Computed values

Calculations on Aurivillius-phase BaBi2Nb2O9 with MACE-MPA-0+D3(BJ) (machine-learned potential) yield a cell volume V of 392.2 Å³ and a number of atoms in the cell of 28.
Calculations on the La-Pd-Al compound La6PdAl2 (P-62m) with DFT (r2SCAN) yield a cell volume V (Z = 1) of 274.5 Å³.
With DFT-PBEsol, we obtain for LiBiO3 (lithium bismuth oxide) (R3c) a cell volume V (hexagonal axes, 30 atoms) of 349.1 Å³.
With DFT (r2SCAN), we obtain for CaIF (P4/nmm) a cell volume V (Z = 2) of 149.7 Å³ and a volume per atom of 24.95 Å³.